DFT results

crystal, space group, functional, result
Cd2SnSiO6, R3, r2SCAN+D3(BJ), unit cell volume (hexagonal axes) 345.0 Å³; number of formula units Z 3; volume per atom 11.50 Å³
BaCa2F6, Immm, PET-MAD-S 1.6 (machine-learned potential), unit cell volume (Z = 2) 278.8 Å³
RuNi3Si2, P-3m1, DFT-PBE, unit cell volume 69.32 Å³; number of atoms in the cell 6; volume per atom 11.55 Å³
hexagonal LiO, P63/mmc, PET-MAD-S 1.6 (machine-learned potential), unit cell volume 63.04 Å³; number of atoms in the cell 8
ScGaN2, Cm, PET-MAD-S 1.6 (machine-learned potential), unit cell volume (16 atoms) 199.3 Å³
InSbTe2, P4/mmm, hybrid DFT (HSE06), unit cell volume (4 atoms) 121.6 Å³; volume per atom 30.40 Å³
Mn8Ge, I4/mmm, DFT-PBEsol, unit cell volume (18 atoms) 193.0 Å³
Zr4N4BrClI2, Ama2, rev-vdW-DF2, unit cell volume (48 atoms) 1098 Å³; volume per atom 22.87 Å³
WC-type TaC, P-6m2, PET-OMat-S (machine-learned potential), unit cell volume (Z = 1) 23.23 Å³; volume per atom 11.61 Å³
In3Ga2B2N7, R3m, DFT (r2SCAN), "unit cell volume (hexagonal axes, Z = 3) 486.6 Å³"
TiMo5Co4Si6, Amm2, DFT-PBE, unit cell volume (Z = 2) 421.8 Å³
Li2PtO2, Immm, rev-vdW-DF2, unit cell volume 107.6 Å³; number of formula units Z 2; volume per atom 10.76 Å³
HfScZnAl3, R3m, DFT (LDA), "unit cell volume (hexagonal axes, 18 atoms) 296.1 Å³"
FeCoNi5Pt, Immm, DFT (r2SCAN), unit cell volume 184.4 Å³; number of formula units Z 2; volume per atom 11.52 Å³
CaNi4Ge2, I4/mcm, DFT (r2SCAN), unit cell volume 394.5 Å³; number of formula units Z 4
hcp Cd, P6_3/mmc, PBE+D3(BJ), unit cell volume (2 atoms) 43.06 Å³; volume per atom 21.53 Å³